Computed values

InAl₃P₂As₂ [Amm2], +3.6% uniaxial strain along [100], other dimensions held
functional: HSE06
theoretical band gap: 1.94 eV

Ba₃SiF [C2/m]
functional: r2SCAN+rVV10
net magnetic moment: 0.19 μB/atom

In₂Ga₂N₃Sb [R3m], at 8 GPa
functional: r²SCAN
change in volume: -6.495 %

InSnSb [R3m], Pt on the In site (Pt_In) (site 1 of 2), 1 in 8
functional: r²SCAN
density of states within about 0.4 eV of the Fermi level: 0.375 states/eV per atom

MnInMoF₆ [P3̄1c], at 300 K
functional: r2SCAN+U
lattice thermal conductivity: 0.83 W/(m K)
isotopically pure lattice thermal conductivity: 0.83 W/(m K)
lattice thermal conductivity in 100 nm grains: 0.80 W/(m K)
lattice thermal diffusivity: 0.40 mm²/s
isochoric heat capacity: 2.06 MJ/(m³ K)
heat capacity weighted anharmonic linewidth percent of frequency: 7.3

Mg₃Se₂Te [Cc]
functional: PBEsol
mean electron effective mass: 0.18 m_e

Sc₂C (discandium carbide) [P3̄m1], at 300 K
functional: r²SCAN
median speed (heat carriers along the best direction): 3.5 km/s
median lifetime (heat carriers along the best direction): 12 ps

Ac2BiN [P4/nmm]
functional: r2SCAN+rVV10
field gradient Vzz (Bi): -2.11 ×10²¹ V/m²
field gradient's asymmetry (Bi): 0.00
quadrupole coupling size (Bi): 21.5 MHz
highest NQR line (Bi): 3.59 MHz
field gradient Vzz (N): -1.44 ×10²¹ V/m²
field gradient's asymmetry (N): 0.00

Ti₅Co₄Ag [P4/mmm]
functional: r²SCAN
plasma frequency: 3.43 eV
rms Fermi velocity: 3.25 ×10⁵ m/s
resistivity times mean free path: 14.8 ×10⁻¹⁶ Ω m²
lowest plasma frequency: 2.82 eV
highest plasma frequency: 3.69 eV
resistivity times mean free path along best axis: 12.6 ×10⁻¹⁶ Ω m²

HfTi2Ga [Cmcm]
functional: r²SCAN
quadrupole coupling size (Ga): 9.12 MHz
highest NQR line (Ga): 5.26 MHz

C38H16Cl8O4S4 [P-1]
functional: r2SCAN+rVV10
magnetisation: 0.00 T

BaSr₂ [Pnma]
functional: r²SCAN
rms Fermi velocity: 2.34 ×10⁵ m/s
highest plasma frequency: 1.40 eV